Calculated properties

r2SCAN+rVV10 gives Cs₃Sn₂Sb₂Br (I4cm) a volume of the unit cell (Z = 4) of 1422 Å³.
DFT (r2SCAN) gives Na₂Ba₃Ca₅B₆N₁₂ (P2/m) a conventional cell volume of 416.4 Å³, a number of formula units Z of 1 and a volume per atom of 14.87 Å³.
PET-OMat-S (machine-learned potential) gives RuIr₇ (Fm3̄m) a unit cell volume (Z = 4) of 461.0 Å³ and a volume per atom of 14.41 Å³.
PET-OMat-S (machine-learned potential) predicts that Ca2RhNiZn (Imm2) has a unit cell volume of 199.6 Å³ and a number of formula units Z of 2.
DFT (r2SCAN) gives AlGaSTe2 (Cc) a cell volume (20 atoms) of 589.0 Å³ and a volume per atom of 29.45 Å³.
OFR2 gives BaIn₅ (P6/mmm) a cell volume (6 atoms) of 170.5 Å³.
r2SCAN+U+rVV10 predicts that FePdSbO5 (P-1) has a volume of the unit cell of 191.5 Å³ and a number of atoms in the cell of 16.
MS-B86bl gives MgScAl6 (P4/mmm) a volume of the unit cell (8 atoms) of 141.5 Å³.
DFT-PBEsol predicts that Ba3Cu2O5 (Immm) has a unit cell volume (Z = 2) of 319.3 Å³.
SevenNet-l3i5 (machine-learned potential) gives PbTi₂HfO₆ (R32) a unit cell volume (hexagonal axes) of 361.5 Å³ and a number of atoms in the cell of 30.
DFT (r2SCAN) predicts that Dy₂Sn₂O₇ (dysprosium stannate) (Fd3̄m) has a conventional cell volume of 1119 Å³, a number of formula units Z of 8 and a volume per atom of 12.72 Å³.
DFT-PBEsol predicts that Ni4Zn3Al (I4/mmm) has a conventional cell volume of 184.5 Å³ and a number of formula units Z of 2.